Computed values

AlB2-type Si2Y by r2SCAN meta-GGA -> volume of the unit cell (3 atoms) 57.30 Å³
Mo3CrN4 [P-6m2] by PET-OMat-S (machine-learned potential) -> volume of the unit cell 76.92 Å³, number of formula units Z 1, volume per atom 9.615 Å³
LuO6Ti2Y [P4/mmm] by DFT (PBE) -> volume of the unit cell 115.6 Å³, number of atoms in the cell 10
CePt5 [P6/mmm] by MACE-MPA-0 (machine-learned potential) -> volume of the unit cell 112.5 Å³, number of formula units Z 1, volume per atom 18.74 Å³
Cs2KMoF6 [Fm-3m] by Hartree-Fock -> volume of the unit cell (40 atoms) 847.9 Å³
HfFeGe [I4/mmm] by SevenNet-0 (machine-learned potential) -> volume of the unit cell (Z = 4) 186.7 Å³, volume per atom 15.56 Å³
ordered Cd0.5Zn0.5F2 [Cmmm] by DFT (PBEsol) -> volume of the unit cell (12 atoms) 160.8 Å³, volume per atom 13.40 Å³
Cr3ReFe2Al2 [Fmmm] by HSE06 hybrid DFT -> volume of the unit cell 378.2 Å³, number of atoms in the cell 32